First-principles data

| Crystal | Symmetry | Theory | Result |
|---|---|---|---|
| RuAuGe2 | Pmn21 | PET-OMat-S (machine-learned potential) | unit-cell volume 135.3 Å³; number of formula units Z 2 |
| AuPtO2 | #10 | SevenNet-0 (machine-learned potential) | unit cell volume 116.9 Å³; number of atoms in the cell 8 |
| MgHg3S4 | R3m | TM | unit cell volume (hexagonal axes) 599.7 Å³; number of formula units Z 3 |
| Al3RhS6 | R3 | rev-vdW-DF2 | volume of the conventional unit cell (hexagonal axes, 30 atoms) 513.3 Å³ |
| SnMgO2 | #129 | r2SCAN+D3(BJ) | cell volume V (8 atoms) 114.7 Å³; volume per atom 14.34 Å³ |
| Ge6Si65Sb4 | R3 | HSE06 hybrid DFT | cell volume (hexagonal axes, Z = 3) 4707 Å³ |
| AlGa2InSe6 | #146 | PET-MAD-S 1.6 (machine-learned potential) | volume of the unit cell (hexagonal axes) 668.5 Å³; number of formula units Z 3 |
| CuCa | #11 | r2SCAN meta-GGA | conventional cell volume 471.8 Å³; number of atoms in the cell 20; volume per atom 23.59 Å³ |
| Mg2SrAs2 | #139 | DFT (PBEsol) | unit cell volume (10 atoms) 238.1 Å³; volume per atom 23.81 Å³ |
| CsPb5ScO12 | C2/m | r2SCAN+rVV10 | unit-cell volume 1221 Å³; number of formula units Z 4 |
| yttrium oxyhydroxide | #11 | r2SCAN meta-GGA | cell volume 88.32 Å³; number of formula units Z 2 |
| Pb2GeSi5 | #8 | PET-OMAD-S (machine-learned potential) | volume of the conventional unit cell (16 atoms) 392.9 Å³ |
| TaTiSiGe | #8 | PET-OMat-S (machine-learned potential) | volume of the unit cell 129.2 Å³; number of formula units Z 2 |
| LaPN2 | #15 | r2SCAN meta-GGA | cell volume 280.2 Å³; number of formula units Z 4 |
| VNbSc2O8 | #119 | MACE-MPA-0 (machine-learned potential) | unit cell volume 308.2 Å³; number of atoms in the cell 24 |
| Hf4Li2Sb4ON | #10 | r2SCAN meta-GGA | unit cell volume 231.2 Å³; number of formula units Z 1 |
| IrLaBa2O6 | #84 | r2SCAN meta-GGA | volume of the conventional unit cell 315.2 Å³; number of formula units Z 2; volume per atom 15.76 Å³ |
| Os2NaCs3O9 | #194 | r2SCAN meta-GGA | conventional cell volume 511.8 Å³; number of atoms in the cell 30 |
| NiSrSi3 | #107 | r2SCAN meta-GGA | unit cell volume (10 atoms) 170.2 Å³ |
| KEuS2O8 | #2 | r2SCAN meta-GGA | cell volume V (Z = 2) 329.5 Å³ |
| Sr2Co2O5 | Amm2 | r2SCAN+U | unit-cell volume (36 atoms) 483.5 Å³ |
| BeMgLiBC2 | #51 | r2SCAN meta-GGA | unit cell volume 102.5 Å³; number of formula units Z 2; volume per atom 8.540 Å³ |
| Cu2AuAsS4 | #111 | PBE+D4 | unit cell volume (Z = 1) 156.2 Å³; volume per atom 19.53 Å³ |
| alpha-LiFeO2-type lithium indium oxide | - | AM05 | unit cell volume 179.6 Å³; number of formula units Z 4 |